Formula; Space group; Functional; Result
LiZnN; F-43m; LDA; cell volume V (12 atoms) 110.2 Å³
rock salt barium monotelluride; -; SCAN; "conventional cell volume 351.4 Å³; number of atoms in the cell 8; volume per atom 43.93 Å³"
monoclinic Sr2PdO3; C2/c; HSE06; "unit-cell volume 360.7 Å³; number of formula units Z 4"
cubic K2Ba2Pt3; I213; r2SCAN; "unit cell volume 858.5 Å³; number of formula units Z 4; volume per atom 30.66 Å³"
orthorhombic HfMnGa; Amm2; r2SCAN; "unit-cell volume 389.8 Å³; number of atoms in the cell 24"
Hf2TiO3; P-62m; r2SCAN+rVV10; "cell volume V 70.56 Å³; number of atoms in the cell 6; volume per atom 11.76 Å³"
hexagonal UCuGa; P63/mmc; PBEsol; "conventional cell volume 100.4 Å³; number of formula units Z 2"
TaWMn4; F-43m; r2SCAN; unit cell volume (24 atoms) 318.0 Å³
hexagonal TaCr2; P63/mmc; PBEsol; cell volume V (Z = 4) 161.5 Å³
monoclinic Sr4BiBr5; C2/m; r2SCAN+D4; "unit-cell volume 764.3 Å³; number of formula units Z 2; volume per atom 38.21 Å³"
trigonal Cu13BeO; P-3m1; r2SCAN; "unit-cell volume 341.4 Å³; number of formula units Z 2; volume per atom 11.38 Å³"
TiTaGeSi3; C2; PET-OMAD-S (machine-learned potential); volume of the conventional unit cell (Z = 2) 173.7 Å³
Ta9Cu; Cmmm; PET-OMat-S (machine-learned potential); "conventional cell volume 353.9 Å³; number of atoms in the cell 20"
GaAl4P5; I-4; PBEsol; "unit-cell volume (20 atoms) 408.0 Å³; volume per atom 20.40 Å³"
Al3Hf2C2N3; Imm2; PBE; cell volume (Z = 2) 209.2 Å³
rhombohedral Fe6MnCo2; R-3; MEAM (force field); "cell volume (hexagonal axes) 314.4 Å³; number of atoms in the cell 27; volume per atom 11.64 Å³"